DFT results

compound & symmetry & system & method & remark & result \\
\hline
La2YIn & P4/mmm & - & DFT-r2SCAN & - & interband imaginary permittivity ε″ at 3 eV 9.8; interband imaginary permittivity ε″ at 5 eV 6.5 \\
AgSnF6 & P-1 & - & DFT-r2SCAN & - & max. atomic moment 0.62 μB; magnetisation μ_0M 0.00 T; lowest energy among non-FM spin configurations, referenced to FM -2 meV per magnetic atom \\
CsO7P2Rb3 & No. 12 & - & DFT-HSE06 & - & calculated smallest direct band-gap energy E_g,dir 6.29 eV; calculated SOC-corrected band gap 6.25 eV \\
BBaLiS3 & No. 14 & free holes & r2SCAN + SOC & - & S at carrier concentration 1e+18 cm⁻³ and T = 900 K 688 uV/K; S at carrier concentration 1e+19 cm⁻³ and T = 900 K 490 uV/K; S at carrier concentration 1e+20 cm⁻³ and T = 900 K 293 uV/K; S at carrier concentration 1e+21 cm⁻³ and T = 900 K 110 uV/K \\
CuHfPt6 & No. 123 & - & DFT-r2SCAN & - & interband imaginary permittivity ε″ at 3 eV 17; interband imaginary permittivity ε″ at 5 eV 9.2 \\
Y5Te7 & C2/m & - & r2SCAN+rVV10 & - & calculated band gap 0.0 eV \\
Cu2MgO4 & I41/a & at 600 K & DFT-r2SCAN & - & κ_lat (a axis) 3.1 W/m-K; lattice contribution to the b-axis thermal conductivity 3.1 W/m-K; LTC along the c-axis 3.1 W/m-K \\
NaO3W & No. 221 & - & DFT-r2SCAN & - & incompressibility 231 GPa \\
MgS2Zn & No. 122 & pressure: 2 GPa & DFT-r2SCAN & - & cell volume per atom 21 Å³/atom \\
Cu3ScZn2 & No. 194 & - & DFT-r2SCAN & - & average atomic basin volume of scandium from Bader analysis 11.1 Å³; average atomic basin volume of copper from Bader analysis 15.1 Å³; average atomic basin volume of zinc from Bader analysis 14.4 Å³ \\
Rh2Sr & No. 194 & - & DFT-r2SCAN & - & strontium electric field gradient (V_zz) 0.71 ×10²¹ V/m²; Sr quadrupolar asymmetry parameter η_Q 0.00; Sr NQCC (absolute value) 5.26 MHz; highest-frequency Sr NQR line 0.876 MHz \\
AuMgO2 & No. 65 & - & r2SCAN + SOC & The undoped crystal's own electrons and holes change the coefficient by 10 μV/K or more up to 10²⁰ per cm³ at 300 K, up to 10²⁰ at 600 K and up to 10²¹ at 900 K, and the second set's often at heavier doping and lower temperature too. Those values, of which some even have their sign reversed, hang on the overlap, and on giving electrons and holes the same relaxation time. r2SCAN can close a real gap. HSE06 gives these bands a gap of 0.37 eV & σ_aa/τ at zero doping and T = 300 K 15 ×10¹⁸ per Ω m s; σ_aa/τ at zero doping and T = 600 K 20 ×10¹⁸ per Ω m s; σ_aa/τ at zero doping and T = 900 K 24 ×10¹⁸ per Ω m s; b-axis electrical conductivity per relaxation time σ/τ of the undoped material at 300 K 11 ×10¹⁸ per Ω m s; b-axis electrical conductivity per relaxation time σ/τ of the undoped material at 600 K 11 ×10¹⁸ per Ω m s; b-axis electrical conductivity per relaxation time σ/τ of the undoped material at 900 K 11 ×10¹⁸ per Ω m s \\